First-principles data

AgCo4ZnZr4 (C2/m, #12) by HISS -> cell volume (20 atoms) 321.2 Å³
aluminum monotelluride (AlTe) (Fm-3m, #225) by SCAN -> cell volume (8 atoms) 196.7 Å³
lithium lutetium fluoride (LiLuF4) (I4_1/a, #88) by DFT-LDA -> cell volume 263.5 Å³, number of atoms in the cell 24
Cd4HgSSe4 (Imm2) by DFT (PBEsol) -> cell volume 550.9 Å³, number of formula units Z 2, volume per atom 27.54 Å³
Cu2TaO3 (P2/c) by DFT (r2SCAN) -> cell volume (Z = 12) 940.3 Å³
B2 RuAl (Pm-3m) by DFT (PBE) -> cell volume (Z = 1) 27.10 Å³, volume per atom 13.55 Å³
FeGe2Mo5 (P-4m2, #115) by PET-OMat-S (machine-learned potential) -> cell volume (Z = 1) 117.1 Å³
PdCN2 (P63/mmc) by SevenNet-l3i5 (machine-learned potential) -> cell volume (Z = 2) 94.05 Å³
Ba4Cu3O9Sc (Pm-3n, #223) by DFT (r2SCAN) -> cell volume (Z = 2) 500.1 Å³
wurtzite cadmium sulfide (P6_3mc, #186) by DFT (r2SCAN) -> cell volume 101.9 Å³, number of atoms in the cell 4
wurtzite AlSb (P63mc) by CHGNet 0.3.0 (machine-learned potential) -> cell volume (Z = 2) 119.9 Å³, volume per atom 29.97 Å³
InIr3 (Pm-3m, #221) by DFT (PBEsol) -> cell volume 61.01 Å³, number of formula units Z 1
GeSe4Ta (P2/c, #13) by r2SCAN+rVV10 -> cell volume (Z = 12) 1862 Å³
silver antimony telluride (AgSbTe2) (Cmmm, #65) by PET-MAD-S 1.6 (machine-learned potential) -> cell volume (8 atoms) 223.6 Å³
Pb5SrTe6 (C2/m, #12) by DFT (r2SCAN) -> cell volume (24 atoms) 851.5 Å³, volume per atom 35.48 Å³
SrC2 (C2/m) by DFT-LDA -> cell volume (12 atoms) 215.9 Å³, volume per atom 17.99 Å³